Calculated properties

EuSe2 (P4/nmm) by r2SCAN → conventional cell volume (6 atoms) 147.3 Å³
intermetallic NbMn4Sn (F-43m) by r2SCAN → conventional cell volume (Z = 4) 351.4 Å³, volume per atom 14.64 Å³
half-Heusler ScNiSb by r2SCAN+rVV10 → conventional cell volume (12 atoms) 222.2 Å³
rhodium copper germanide (Rh2CuGe) (P4/mmm) by HSE06 → conventional cell volume (Z = 1) 52.27 Å³
barium niobium oxide (Ba2NbO4) (I4/mmm) by r2SCAN+rVV10 → conventional cell volume (Z = 2) 222.9 Å³
Cs2HfClBr5 (I4mm) by r2SCAN → conventional cell volume 645.9 Å³, number of formula units Z 2, volume per atom 35.89 Å³
chromium boride (Cr2B) (I4/mcm) by r2SCAN → conventional cell volume 110.8 Å³, number of atoms in the cell 12, volume per atom 9.230 Å³
Zr2Se3S (Cm) by SevenNet-l3i5+D3(BJ) (machine-learned potential) → conventional cell volume 289.2 Å³, number of formula units Z 2
In7As5Sb2 (I-4m2) by PBEsol → conventional cell volume (Z = 2) 839.4 Å³
tetragonal AgInS2 by r2SCAN → conventional cell volume 393.9 Å³, number of atoms in the cell 16
intermetallic Sc3Co4Cu (R-3m) by SevenNet-0 (machine-learned potential) → conventional cell volume (hexagonal axes) 340.0 Å³, number of formula units Z 3
calcium cadmium copper oxide (Ca3CdCu2O6) (P2/m) by SevenNet-0 (machine-learned potential) → conventional cell volume (Z = 1) 154.9 Å³
FeAsO4 (I4_1md) by r2SCAN → conventional cell volume (24 atoms) 235.2 Å³
trigonal Te by LDA → conventional cell volume 94.27 Å³, number of atoms in the cell 3, volume per atom 31.42 Å³
Cs2PbCl5Br (I4mm) by mBEEF → conventional cell volume 635.1 Å³, number of formula units Z 2
NbRhIn (P63/mmc) by r2SCAN → conventional cell volume 102.1 Å³, number of formula units Z 2, volume per atom 17.01 Å³